Crystal; Space group; Method; Result; observed
FePd3; I4/mmm; r2SCAN; "energy above the ground-state hull 6 meV per atom; E_coh 4.39 eV/atom; total density of states (TDOS) at EF 0.46 per eV per atom; Sommerfeld parameter γ from the bare DOS at EF 4.36 mJ/(mol K²); mass density 10.83 g cm⁻³"; FePd3 (Pm-3m): Sommerfeld coefficient 32.68 mJ/(mol K²) (atomically ordered alloy)
Zr₂CN; #15; r2SCAN; "energy above the ground-state hull 0.0 meV per atom; E_coh 7.48 eV/atom; total density of states (TDOS) at EF 0.22 per eV per atom; Sommerfeld parameter γ from the bare DOS at EF 2.04 mJ/(mol K²); mass density 6.88 g cm⁻³"; -
Co₂Ga₃; #164; PBEsol+DMFT; linear specific heat coefficient γ 16.480 mJ/(mol K²); -
Rb₂Fe₂US₄; #12; r2SCAN; "energy above the ground-state hull 52 meV per atom; E_coh 4.36 eV/atom; total density of states (TDOS) at EF 0.22 per eV per atom; Sommerfeld parameter γ from the bare DOS at EF 4.68 mJ/(mol K²); mass density 5.07 g cm⁻³; SOC-corrected formation energy -1.232 eV/atom"; -
NbIr₃Ga₂; #123; r2SCAN; "energy above the ground-state hull 39 meV per atom; E_coh 6.15 eV/atom; total density of states (TDOS) at EF 0.28 per eV per atom; Sommerfeld parameter γ from the bare DOS at EF 3.96 mJ/(mol K²); mass density 15.48 g cm⁻³; SOC-corrected formation energy -0.543 eV/atom"; -
CaMg₂ZnF₈; #65; r2SCAN; "vibrational contribution to the entropy at 50 K 16 J/(mol K); vibrational contribution to the entropy at 100 K 65 J/(mol K); vibrational contribution to the entropy at 200 K 178 J/(mol K); vibrational contribution to the entropy at 298 K 270 J/(mol K); vibrational contribution to the entropy at 600 K 461 J/(mol K); vibrational contribution to the entropy at 1000 K 608 J/(mol K)"; -
Ba₃Au₂; #166; r²SCAN+rVV10; "energy above the ground-state hull 42 meV per atom; E_coh 3.45 eV/atom; total density of states (TDOS) at EF 0.40 per eV per atom; Sommerfeld parameter γ from the bare DOS at EF 4.70 mJ/(mol K²); mass density 6.21 g cm⁻³; SOC-corrected formation energy -0.577 eV/atom"; -
ScFeGe; #189; r2SCAN; "energy above the ground-state hull 23 meV per atom; E_coh 4.76 eV/atom; total density of states (TDOS) at EF 0.24 per eV per atom; Sommerfeld parameter γ from the bare DOS at EF 1.71 mJ/(mol K²); mass density 5.87 g cm⁻³"; -